First-principles data

| Compound | Space group | System | Theory | Energy change on hydrolysis to give CH4 [eV per H₂O] |
|---|---|---|---|---|
| 15R-SiC | R3m | anion: C | r2SCAN | -2.06 |